Calculated properties

Nb8Co in I4/mmm, (100) surface, 9.6 Å film by PBEsol+DMFT → largest lasting magnetic moment of any d shell in the paramagnetic regime 0.576 μB, highest instantaneous on-site magnetic moment of the d electrons 1.810 μB, quasiparticle mass renormalisation 1.312
cubic PbS (100)/orthorhombic SiS2 (010) stack by r²SCAN+rVV10 with HSE06 band edges → VBO (film − the substrate) 2.61 eV
V5Li3O8 in C2/m by r²SCAN+U → hole effective mass along the b axis 1.6 m0, hole eff. mass (11° from ab-plane normal) 3.3 m0, m* of holes at 11° from the a-axis 8.8 m0
Al13Zn3 in Amm2 by r²SCAN → absorption cross section per unit volume of a small sphere in water from 400 to 700 nm 3.2 μm²/μm³, absorption cross section per unit volume of a small sphere in water from 700 to 1350 nm 1.0 μm²/μm³
La6SiAs2S3 in C2/m by r²SCAN+rVV10 → incompressibility 75 GPa
CaCuPdF6 in P42nm by r²SCAN → E_hull 73 meV/atom, cohesive energy of the solid 4.14 eV atom⁻¹, calculated density 4.41 g/cm3
K2AlF5·H2O in Cmcm, Si_Al defect, in the growth that favours it most by r²SCAN with HSE06 band edges → ΔE_f(q = -1) with the Fermi energy at the VBM 11.12 eV
anorpiment (diarsenic trisulfide), Sb_S defect (site 5 of 6), 1 in 24 by r²SCAN+D3(BJ) → cell parameter a 5.798 Å, b 8.791 Å, cell parameter along the c axis 10.30 Å, ⟨d⟩ from the doped site to its 2 NNs 2.665 Å, ΔV_atom/V_atom 1.051 %